{"compound": "orthorhombic LiTb4Ni", "space_group": "No. 36", "method": "r²SCAN", "remark": "4f moments left out", "net moment [μB/formula unit]": 0.32}
{"compound": "cubic FeRu", "space_group": "No. 227", "method": "r2SCAN+rVV10", "remark": "not the ground state", "net moment [μB/formula unit]": 2.32}
{"compound": "orthorhombic HfAl4GeSb", "space_group": "No. 25", "method": "r²SCAN", "net moment [μB/formula unit]": 0.00}
{"compound": "monoclinic Ag3Pd5Ni2", "space_group": "No. 6", "method": "PBEsol", "remark": "another spin order may be lower", "net moment [μB/formula unit]": 1.79}
{"compound": "orthorhombic ZrNb2C", "space_group": "No. 65", "method": "r²SCAN", "net moment [μB/formula unit]": 0.00}
{"compound": "trigonal VNb3S4Se4", "space_group": "No. 164", "method": "PBE+D3(BJ)", "remark": "another spin order may be lower", "net moment [μB/formula unit]": 0.65}
{"compound": "GaV3O8", "space_group": "Cm", "method": "r2SCAN+U", "remark": "the magnetic order is undecided", "net moment [μB/formula unit]": 2.00}
{"compound": "trigonal FrMnAtO6", "space_group": "No. 149", "method": "r2SCAN+U", "net moment [μB/formula unit]": 0.00}
{"compound": "hexagonal Sc3AlO2", "space_group": "No. 194", "method": "r²SCAN", "remark": "the magnetic order is undecided", "net moment [μB/formula unit]": 0.54}
{"compound": "triclinic NaSiBO4", "space_group": "No. 1", "method": "r²SCAN", "net moment [μB/formula unit]": 0.00}
{"compound": "monoclinic VSeBr", "space_group": "No. 12", "method": "r2SCAN+rVV10", "net moment [μB/formula unit]": 2.00}
{"compound": "rhombohedral K3Na3MnI8", "space_group": "No. 166", "method": "r2SCAN+U+rVV10", "net moment [μB/formula unit]": 0.00}
{"compound": "monoclinic Rb3Bi2NpS6", "space_group": "No. 12", "method": "r2SCAN+rVV10", "net moment [μB/formula unit]": 0.00}
{"compound": "rhombohedral AlBiFe2O6", "space_group": "No. 146", "method": "RPBE", "net moment [μB/formula unit]": 0.00}
{"compound": "MgCoGa2", "space_group": "Cmcm", "method": "r²SCAN", "net moment [μB/formula unit]": 0.00}
{"compound": "orthorhombic LaAg2", "space_group": "No. 74", "method": "r²SCAN", "net moment [μB/formula unit]": 0.00}
{"compound": "ZnMnP", "space_group": "P4/nmm", "method": "r2SCAN+rVV10", "remark": "other calculations of this phase find no net moment", "net moment [μB/formula unit]": 2.40}
{"compound": "Fe5Al6", "space_group": "I4/mmm", "method": "BEEF-vdW", "net moment [μB/formula unit]": 0.00}
{"compound": "orthorhombic CaMnSiS4", "space_group": "No. 31", "method": "r²SCAN", "net moment [μB/formula unit]": 0.00}
{"compound": "hexagonal Co2Al5", "space_group": "No. 194", "method": "revPBE+D3", "net moment [μB/formula unit]": 0.00}
{"compound": "hexagonal LuTeF", "space_group": "No. 194", "method": "r2SCAN+rVV10", "net moment [μB/formula unit]": 0.00}
{"compound": "trigonal CuInXeBr4", "space_group": "No. 147", "method": "r2SCAN+rVV10", "net moment [μB/formula unit]": 0.00}
{"compound": "sulvanite-type copper tantalum sulfide", "method": "r²SCAN", "net moment [μB/formula unit]": 0.00}
{"compound": "RaBaGaTaO6", "space_group": "F-43m", "method": "r²SCAN", "net moment [μB/formula unit]": 0.00}
{"compound": "Ruddlesden-Popper barium orthoplumbate", "space_group": "No. 139", "method": "B3LYP", "net moment [μB/formula unit]": 0.00}
{"compound": "trigonal Hf2PoO6", "space_group": "No. 162", "method": "r²SCAN", "net moment [μB/formula unit]": 0.00}
{"compound": "orthorhombic LaNiCu4", "space_group": "No. 65", "method": "r²SCAN", "net moment [μB/formula unit]": 0.00}
{"compound": "hexagonal Li6PCl3", "space_group": "No. 187", "method": "r²SCAN", "net moment [μB/formula unit]": 0.00}
{"compound": "monoclinic CaRh3P2", "space_group": "No. 12", "method": "r²SCAN", "net moment [μB/formula unit]": 0.00}
{"compound": "tetragonal SrCuGa3", "space_group": "No. 107", "method": "LDA", "net moment [μB/formula unit]": 0.00}
{"compound": "Hf3CO4", "space_group": "Pnma", "method": "r²SCAN", "net moment [μB/formula unit]": 0.00}
{"compound": "hexagonal Lu2SnN", "space_group": "No. 194", "method": "PBEsol", "net moment [μB/formula unit]": 0.00}